Computed values

Q: What does MACE-MPA-0 (machine-learned potential) give for CoPtSi₂ (space group P2₁, no. 4)?
A: The cell volume is 101.2 Å³, the number of atoms in the cell is 8 and the volume per atom is 12.65 Å³.